Computed values

Zr2Ti [Pnma, No. 62] by DFT-r2SCAN => mean Zr Bader volume 21.6 Å³, mean Ti Bader volume 21.2 Å³